Computed values

With DFT (r2SCAN), we obtain for Ca5MgCu (P4/mmm) a width of the photon-energy range with hyperbolic dispersion of 0.00 eV and an absorptive part ε2 of the interband dielectric function averaged from 800 to 2500 nm of 31.

With DFT (r2SCAN), we obtain for Ni3Zn5 (Cmmm) a width of the photon-energy range with hyperbolic dispersion of 0.00 eV and an absorptive part ε2 of the interband dielectric function averaged from 800 to 2500 nm of 29.

Calculations on Pd₂SnTe₃ (P-3m1) with r2SCAN+rVV10 yield a width of the photon-energy range with hyperbolic dispersion of 0.00 eV and an absorptive part ε2 of the interband dielectric function averaged from 800 to 2500 nm of 50.

With DFT (r2SCAN), we obtain for MgCu₂Al₅ (Immm) a width of the photon-energy range with hyperbolic dispersion of 0.00 eV and an absorptive part ε2 of the interband dielectric function averaged from 800 to 2500 nm of 72.

With DFT (r2SCAN), we obtain for AcPdPt₂Ga₂ (P-3m1) a width of the photon-energy range with hyperbolic dispersion of 0.00 eV and an absorptive part ε2 of the interband dielectric function averaged from 800 to 2500 nm of 40.

Calculations on BaAuIn₂Al (I4mm) with DFT (r2SCAN) yield a width of the photon-energy range with hyperbolic dispersion of 0.00 eV and an absorptive part ε2 of the interband dielectric function averaged from 800 to 2500 nm of 26.

With DFT (r2SCAN), we obtain for V3GeC (Cmcm) a width of the photon-energy range with hyperbolic dispersion of 0.00 eV and an absorptive part ε2 of the interband dielectric function averaged from 800 to 2500 nm of 44.

With DFT (r2SCAN), we obtain for Ta₄Nb₅Rh (P4/mmm) a width of the photon-energy range with hyperbolic dispersion of 0.00 eV and an absorptive part ε2 of the interband dielectric function averaged from 800 to 2500 nm of 51.

Calculations on Y2Pt3Al4Si (P-4m2) with DFT (r2SCAN) yield a width of the photon-energy range with hyperbolic dispersion of 0.00 eV and an absorptive part ε2 of the interband dielectric function averaged from 800 to 2500 nm of 34.

With r2SCAN+U, we obtain for Sr₂MnRhO₆ (I4/m) a width of the photon-energy range with hyperbolic dispersion of 0.21 eV and an absorptive part ε2 of the interband dielectric function averaged from 800 to 2500 nm of 5.9.

With r2SCAN+rVV10, we obtain for BaBSe₃ (C2/m) a width of the photon-energy range with hyperbolic dispersion of 2.17 eV and an absorptive part ε2 of the interband dielectric function averaged from 800 to 2500 nm of 0.31.

With DFT (r2SCAN), we obtain for SrYAl (Cmcm) a width of the photon-energy range with hyperbolic dispersion of 0.13 eV and an absorptive part ε2 of the interband dielectric function averaged from 800 to 2500 nm of 22.

With DFT (r2SCAN), we obtain for Ba2Zn2In (Immm) a width of the photon-energy range with hyperbolic dispersion of 0.00 eV and an absorptive part ε2 of the interband dielectric function averaged from 800 to 2500 nm of 27.

With DFT (r2SCAN), we obtain for La₃Ir₂PtZn₃ (P-62m) a width of the photon-energy range with hyperbolic dispersion of 0.00 eV and an absorptive part ε2 of the interband dielectric function averaged from 800 to 2500 nm of 44.

With DFT (r2SCAN), we obtain for Sc₄Ir₃Zn (R-3m) a width of the photon-energy range with hyperbolic dispersion of 0.00 eV and an absorptive part ε2 of the interband dielectric function averaged from 800 to 2500 nm of 43.

With DFT (r2SCAN), we obtain for Au₃GaAl₂ (P2₁/m) a width of the photon-energy range with hyperbolic dispersion of 0.00 eV and an absorptive part ε2 of the interband dielectric function averaged from 800 to 2500 nm of 42.